Simulation summary

When the Zr-Fe-Ga compound Zr₄FeGa in P4/mcc is calculated with r²SCAN + SOC, the local orbital moment on Zr for spin quantisation along the c axis is -0.003 μ_B and the local orbital moment on Fe for spin quantisation along the c axis is 0.035 μ_B.
We ran SCAN on the Ti-Ru-Al compound TiRuAl₂ in F4̄3m and found that its cell volume per atom is 14.3 Å^3/atom.
When an Al atom occupying a Zn lattice site (AlZn) in rubidium zinc hydride (Rb₂ZnH₄) in Pnma is calculated with r²SCAN with HSE06 band edges, the (+1/0) defect level above the top of the valence band is 4.00 eV, the (+1/0) defect level below the bottom of the conduction band is 1.19 eV, the (0/−1) defect level above the top of the valence band is 4.41 eV and the (0/−1) defect level below the bottom of the conduction band is 0.78 eV.
When SnSiGe₂ in P4̄m2 (ε_biax = -2.25% in the (001) plane) is calculated with r²SCAN, the ΔE vs. the undeformed cell is 10.49 meV per atom and the mean in-plane stress σ∥ (positive = tensile) is -3.011 GPa.